[r2SCAN meta-GGA] TeSO4 [Cc]: position of the strongest infrared absorption band = 596 cm^-1, integrated IR intensity (strongest peak) = 1109 km/mol, infrared intensity sum = 6771 km/mol, highest polar longitudinal optical phonon frequency = 1086 cm^-1
[r²SCAN and HSE06] NaGdGeO4 [Pnma]: position of the strongest infrared absorption band = 641 cm^-1, integrated IR intensity (strongest peak) = 583 km/mol, infrared intensity sum = 4147 km/mol, highest polar longitudinal optical phonon frequency = 847 cm^-1
[r²SCAN+rVV10 and r²SCAN] boron trisulfide [#14]: position of the strongest infrared absorption band = 771 cm^-1, integrated IR intensity (strongest peak) = 762 km/mol, infrared intensity sum = 2621 km/mol, highest polar longitudinal optical phonon frequency = 1045 cm^-1
[r2SCAN meta-GGA] BaSn(PO4)2 [C2/m]: position of the strongest infrared absorption band = 965 cm^-1, integrated IR intensity (strongest peak) = 2356 km/mol, infrared intensity sum = 8480 km/mol, highest polar longitudinal optical phonon frequency = 1202 cm^-1